First-principles data

hybrid DFT (HSE06) gives Ca₂MnO₃ (#71) (+3.6% [010] uniaxial strain, lateral dimensions fixed) a highest spin magnetic moment among all atomic sites of 4.566 μB.

DFT (r2SCAN) predicts that Sc₄Ti₃O₁₂ (#2) has a calculated density of 4.20 g/cc and a crystal binding energy relative to isolated atoms of 6.98 eV atom⁻¹.